Crystal & Symmetry & Method & Result \\
\hline
TaNb2N3 & P21/m & DFT-r2SCAN & unit cell volume 128.8 Å³; number of atoms in the cell 12 \\
Mo2VSi2 & P4/mbm & DFT-r2SCAN & cell volume 138.8 Å³; number of formula units Z 2; volume per atom 13.88 Å³ \\